Calculated properties

Bi3InO6 [R-3, rhombohedral] by DFT-r2SCAN -> cell volume V (hexagonal axes) 993.0 Å³, number of atoms in the cell 60, volume per atom 16.55 Å³
LiV4O5F7 [P1] by r2SCAN+U -> unit cell volume 193.6 Å³, number of formula units Z 1, volume per atom 11.39 Å³
Cd4ZnSeTe4 [R3m, rhombohedral] by DFT-r2SCAN -> unit-cell volume (hexagonal axes, 30 atoms) 976.9 Å³
Ca4SbCl5 [Immm, orthorhombic] by DFT-PBEsol -> unit-cell volume (Z = 2) 543.3 Å³, volume per atom 27.16 Å³
Cu2SiSe3 [Imm2, orthorhombic] by DFT-r2SCAN -> volume of the unit cell (12 atoms) 248.6 Å³
BeHg2Te3 [Cmc21, orthorhombic] by optPBE-vdW -> unit cell volume 760.6 Å³, number of atoms in the cell 24
K2CdSiSe4 [I-4, tetragonal] by MACE-MPA-0 (machine-learned potential) -> unit cell volume (Z = 2) 494.1 Å³
trigonal caesium antimony bromide by DFT-r2SCAN -> volume of the unit cell (Z = 1) 540.1 Å³
trititanic acid [C2/m, monoclinic] by PBE+D3 -> unit cell volume 554.9 Å³, number of atoms in the cell 48
ZnGeSb [P-3m1] by PET-MAD-S 1.6 (machine-learned potential) -> unit cell volume (6 atoms) 160.9 Å³
Rh3AgCu2Al2 [Pmmm] by DFT-HSE06 -> conventional cell volume (Z = 1) 107.4 Å³, volume per atom 13.42 Å³
La3YLu2O9 [P3m1, trigonal] by SevenNet-0 (machine-learned potential) -> unit cell volume 222.3 Å³, number of atoms in the cell 15
Zr2Ru3In [P4/mmm] by r2SCAN+rVV10 -> unit cell volume (Z = 1) 101.1 Å³
gold by DFT-r2SCAN -> unit cell volume (4 atoms) 70.20 Å³
Ni4AgAl5 [P4/mmm] by AM05 -> conventional cell volume (10 atoms) 125.4 Å³
SnBi3Sb6 [R3m, rhombohedral] by optB88-vdW -> cell volume V (hexagonal axes) 997.8 Å³, number of formula units Z 3
Y2Zr3Ge4 [Pnma] by DFT-r2SCAN -> volume of the unit cell 757.8 Å³, number of atoms in the cell 36
In4Al2P3Sb2As [R3, rhombohedral] by DFT-r2SCAN -> unit-cell volume (hexagonal axes, Z = 3) 974.5 Å³, volume per atom 27.07 Å³
SrGa2Te4 [Cccm, orthorhombic] by r2SCAN+rVV10 -> volume of the conventional unit cell (28 atoms) 918.7 Å³
Cd3HgSe4 [Pm] by DFT-PBE -> unit-cell volume 239.2 Å³, number of formula units Z 1
K4H3F [I4/mmm, tetragonal] by DFT-PBEsol -> unit-cell volume (16 atoms) 334.5 Å³
CuZnVO4 [Imma, orthorhombic] by r2SCAN+U -> conventional cell volume (28 atoms) 294.8 Å³, volume per atom 10.53 Å³
Sc3ZrGe3 [R3c, rhombohedral] by DFT-r2SCAN -> cell volume (hexagonal axes) 839.6 Å³, number of atoms in the cell 42
SrPbW2S8 [I-4] by DFT-HSE06 -> cell volume V (24 atoms) 628.1 Å³, volume per atom 26.17 Å³